LaPd3 on 3C-SiC(001) by r2SCAN => interface energy 1.04 J/m²